Calculated properties

9R-BaMnO3 [R-3m]
functional: r²SCAN+U, quasi-harmonic to first order, at constant pressure, with the electrons' part, if any
isobaric heat capacity Cp at 300 K from r2SCAN with a Hubbard U correction: 99.5 J/(mol K)